r²SCAN predicts that HfTiCu₄Al₂ (No. 123) has an energy above the ground-state hull of 14 meV/atom, a cohesive energy (E_coh) of 4.57 eV atom⁻¹, a density of states at the Fermi level of 0.34 per eV per atom, a Sommerfeld constant without mass enhancement of 6.48 mJ/(mol K²), a theoretical density of 7.92 g/cm³ and a formation energy E_f calculated with spin–orbit coupling (SOC) of -0.343 eV atom⁻¹.